Simulation summary

At the DFT-r2SCAN level, BaDy$_{2}$PdO$_{5}$ (space group #127) (at 600 K) shows a lattice thermal conductivity κ$_{L}$ of 1.9 W m⁻¹ K⁻¹, a lattice thermal conductivity without isotope scattering of 1.9 W m⁻¹ K⁻¹, a lattice thermal conductivity including grain-boundary scattering (100 nm grains) of 1.7 W m⁻¹ K⁻¹, a thermal diffusivity α (lattice only) of 0.66 mm²/s, a C$_{V}$/V of 2.85 MJ/(m³ K) and a heat-capacity-weighted anharmonic linewidth-to-frequency ratio in percent of 7.0.
At the r2SCAN shifted to the HSE06 gap+SOC level, K$_{3}$ICl$_{2}$ (space group #164) shows a photon energy at which the direct absorption coefficient reaches 1 μm⁻¹ of 4.99 eV, a computed absorption threshold measured from the band-gap energy of 0.52 eV, a photon energy at which the direct absorption coefficient reaches 10 μm⁻¹ of 6.18 eV, an α at 589 nm (direct transitions only) of 0.00 per μm and a theoretical maximum power conversion efficiency of a 0.5 μm thick solar cell from direct absorption of 0.0 %.